Sc7Cl10 (Cm) by r2SCAN meta-GGA -> mass density 2.64 g cm⁻³, energy of cohesion 4.39 eV per atom, DOS at the Fermi level 0.22 per eV per atom
ThRe3C2 (P6/mmm, no. 191) by r2SCAN meta-GGA -> mass density 16.65 g cm⁻³, energy above the convex hull of competing phases 423 meV/atom, energy of cohesion 7.13 eV per atom, DOS at the Fermi level 0.68 per eV per atom
rutile-type ZrO2 (P42/mnm, no. 136) by r2SCAN meta-GGA -> mass density 5.30 g cm⁻³, energy of cohesion 7.47 eV per atom; vs experiment: ZrO2 (baddeleyite, P21/c): density 5.82 g/cm³ (mineral); ZrO2 (monoclinic, P21/c): cohesive energy 7.63 eV per atom (atomization enthalpy at 298 K, thermochemical cycle)
MnZrV2O8 (I-4, no. 82) by r2SCAN+U -> mass density 4.88 g cm⁻³, energy above the convex hull of competing phases 23 meV/atom